Computed values

trigonal Ga₂SbPAs₂ (space group P3m1, No. 156) by MACE-MPA-0 (machine-learned potential) => cell volume V (12 atoms) 317.2 Å³
L11 NiCu by DFT-LDA => cell volume V (hexagonal axes, Z = 3) 62.14 Å³
tetragonal Sr₂HfSnO₆ (space group I4/m, No. 87) by GGA-PBEsol => cell volume V 267.7 Å³, number of atoms in the cell 20
tetragonal La₅Cu₂Sb (space group I4/mcm, No. 140) by r²SCAN => cell volume V (Z = 4) 940.5 Å³
monoclinic Ba₄YCo₃O₁₂ (space group C2/m, No. 12) by r²SCAN => cell volume V (Z = 2) 538.4 Å³
tetragonal Cu₂CdO₄ (space group I4₁/a, No. 88) by r2SCAN+U => cell volume V 298.5 Å³, number of atoms in the cell 28
monoclinic Na₆Ag₆ClF₂₃ (space group Cm, No. 8) by r²SCAN => cell volume V 980.6 Å³, number of atoms in the cell 72, volume per atom 13.62 Å³
hexagonal SrSi₂ (space group P6₃/mmc, No. 194) by r²SCAN => cell volume V (Z = 4) 276.4 Å³, volume per atom 23.03 Å³